DFT results

We ran r2SCAN on La4AlSi (space group R3m) and found that its average Bader volume per La atom is 30.5 Å3, its average Bader volume per Al atom is 31.8 Å3 and its average Bader volume per Si atom is 33.0 Å3.
We ran r2SCAN on Hf2Ta2Al3 (space group P6/mmm) and found that its average Bader volume per Hf atom is 16.4 Å3, its average Bader volume per Ta atom is 20.7 Å3 and its average Bader volume per Al atom is 16.6 Å3.
When CaNi2Sn (space group Pmma) is calculated with r2SCAN, the average Bader volume per Ca atom is 13.6 Å3, the average Bader volume per Ni atom is 14.8 Å3 and the average Bader volume per Sn atom is 29.5 Å3.
When NiIn3 (space group Cmcm) is calculated with r2SCAN, the average Bader volume per Ni atom is 16.0 Å3 and the average Bader volume per In atom is 21.4 Å3.
When Mn3TiSe6 (space group R3) is calculated with r2SCAN, the average Bader volume per Mn atom is 11.6 Å3, the average Bader volume per Ti atom is 10.0 Å3 and the average Bader volume per Se atom is 28.2 Å3.
When Er2Zn17 (space group R-3m) is calculated with r2SCAN, the average Bader volume per Er atom is 16.9 Å3 and the average Bader volume per Zn atom is 15.1 Å3.
When Ba2InSn6 (space group P-3m1) is calculated with r2SCAN, the average Bader volume per Ba atom is 29.0 Å3, the average Bader volume per In atom is 28.4 Å3 and the average Bader volume per Sn atom is 32.3 Å3.
We ran r2SCAN on Ca3Rh4Sn13 (space group Pm-3n) and found that its average Bader volume per Ca atom is 14.4 Å3, its average Bader volume per Rh atom is 22.0 Å3 and its average Bader volume per Sn atom is 25.6 Å3.